Calculated properties

PBEsol gives RuSe2 (Pnnm) a lowest optical phonon at the zone centre (negative if imaginary) of 125.7 cm⁻¹, a mean lattice thermal conductivity at 300 K of 34.62 W/(m K) and a mean lattice thermal conductivity at 300 K with a single isotope of each element of 41.78 W/(m K).
optB88-vdW predicts that In5Zn (R32) has a lowest optical phonon at the zone centre (negative if imaginary) of -32.73 cm⁻¹.
PET-OMAD-S (machine-learned potential) predicts that hcp Mg (P6_3/mmc) (+3% biaxial strain in the (10-10) plane) has a lowest optical phonon at the zone centre (negative if imaginary) of 119.6 cm⁻¹.
LDA predicts that NiAs-type MgS (P6_3/mmc) has a lowest optical phonon at the zone centre (negative if imaginary) of 179.1 cm⁻¹.
PET-OMAD-S (machine-learned potential) predicts that C2VZr (P4/mmm) has a lowest optical phonon at the zone centre (negative if imaginary) of 228.9 cm⁻¹.
PBEsol gives rutile O2Sn (+0.5% uniaxial strain along [001]) a lowest optical phonon at the zone centre (negative if imaginary) of 104.3 cm⁻¹, a mean lattice thermal conductivity at 300 K of 37.82 W/(m K), a lattice thermal conductivity across the c axis at 300 K of 32.16 W/(m K), a lattice thermal conductivity along the c axis at 300 K of 49.14 W/(m K) and a mean lattice thermal conductivity at 300 K with a single isotope of each element of 39.79 W/(m K). Measurements on unstrained O2Sn (P42/mnm) find a thermal conductivity of 0.29 W/(cm K). Measurements on unstrained O2Sn (rutile, P42/mnm) find a thermal conductivity of 55 W/(m K) (in the basal plane). Measurements on unstrained O2Sn (tetragonal, P42/mnm) find a thermal conductivity of 51.4 W/(m K) (single crystal, along c, 298 K, laser flash).
RPBE gives CuIr (P-6m2) a lowest optical phonon at the zone centre (negative if imaginary) of 91.88 cm⁻¹.
r2SCAN gives AuInPdSb (P3m1) a lowest optical phonon at the zone centre (negative if imaginary) of 71.05 cm⁻¹.